[r²SCAN+rVV10] K2HgS2 [Pbcm]: elastic stiffness C11 = 41.3 GPa, elastic stiffness C12 = 20.0 GPa, elastic stiffness C13 = 11.1 GPa, elastic stiffness C22 = 49.3 GPa, elastic stiffness C23 = 11.4 GPa, elastic stiffness C33 = 22.0 GPa
[DFT-r2SCAN] V4Fe2N [Fd-3m]: elastic stiffness C11 = 390 GPa, elastic stiffness C12 = 104 GPa, elastic stiffness C44 = 123 GPa
[r²SCAN+U+rVV10] Cr2XeF10 [P-1]: elastic stiffness C24 = -6.6 GPa, elastic stiffness C25 = 0.6 GPa, elastic stiffness C26 = 1.7 GPa, elastic stiffness C34 = -6.6 GPa, elastic stiffness C35 = 5.0 GPa, elastic stiffness C36 = 0.8 GPa
[r²SCAN+rVV10] SrSc2Te4 [Cmcm]: elastic stiffness C11 = 91.1 GPa, elastic stiffness C12 = 34.0 GPa, elastic stiffness C13 = 29.6 GPa, elastic stiffness C22 = 73.6 GPa, elastic stiffness C23 = 37.4 GPa, elastic stiffness C33 = 78.4 GPa
[r²SCAN+rVV10] La6BiAs2Se3 [C2/m]: elastic stiffness C44 = 71.7 GPa, elastic stiffness C55 = 31.4 GPa, elastic stiffness C66 = 27.3 GPa, elastic stiffness C15 = 20.8 GPa, elastic stiffness C25 = -10.4 GPa, elastic stiffness C35 = -7.7 GPa
[DFT-r2SCAN] CaMg3Rh [P21/m] (remark: elastically unstable): elastic stiffness C11 = 73.8 GPa, elastic stiffness C12 = 19.1 GPa, elastic stiffness C13 = 30.9 GPa, elastic stiffness C22 = 74.6 GPa, elastic stiffness C23 = 23.7 GPa, elastic stiffness C33 = 79.8 GPa
[DFT-r2SCAN] Gd2HfO5 [C2/c]: elastic stiffness C46 = 12.7 GPa
[DFT-r2SCAN] La5YMg6 [Cmmm]: elastic stiffness C44 = 36.4 GPa, elastic stiffness C55 = 36.8 GPa, elastic stiffness C66 = 9.4 GPa
[DFT-r2SCAN] BaMnAgP [P4/nmm]: elastic stiffness C11 = 92.5 GPa, elastic stiffness C12 = 26.1 GPa, elastic stiffness C13 = 25.5 GPa, elastic stiffness C33 = 71.2 GPa, elastic stiffness C44 = 14.9 GPa, elastic stiffness C66 = 37.0 GPa
[DFT-r2SCAN] Mg2Ir2Si3 [C2/m]: elastic stiffness C46 = -8.0 GPa
[DFT-r2SCAN] ZrTiAg2Ge4 [P4mm]: elastic stiffness C11 = 188 GPa, elastic stiffness C12 = 103 GPa, elastic stiffness C13 = 76.3 GPa, elastic stiffness C33 = 158 GPa, elastic stiffness C44 = 62.9 GPa, elastic stiffness C66 = 92.6 GPa
[r²SCAN+U] CuCrW2O8 [C2/c]: elastic stiffness C11 = 238 GPa, elastic stiffness C12 = 125 GPa, elastic stiffness C13 = 125 GPa, elastic stiffness C22 = 242 GPa, elastic stiffness C23 = 127 GPa, elastic stiffness C33 = 311 GPa